DFT results

1T-PdTe2, (0001) facet
functional: r²SCAN+rVV10
electron work function: 4.88 eV

SrAl2(P2O7)2 [P-1]
functional: r2SCAN meta-GGA
Vzz(Sr): 11.5 ×10²¹ V/m²
asymmetry parameter η of the Sr EFG tensor: 0.63
magnitude of e²qQ/h at the Sr site: 84.9 MHz
highest Sr NQR frequency: 13.7 MHz

IrTe7Br7 [P-1]
functional: r²SCAN+rVV10
minimum tellurium–bromine bond distance d_min: 2.54 angstrom
minimum iridium–tellurium bond distance d_min: 2.64 angstrom
first-neighbor distance r(Te–Te): 2.80 angstrom

Sc3Ni8Zn [R3m]
functional: r2SCAN meta-GGA
CIELAB lightness L*: 81
color coordinate a*: 4
CIELAB yellow-blue coordinate b*: 5
CIE 1976 a,b chroma: 6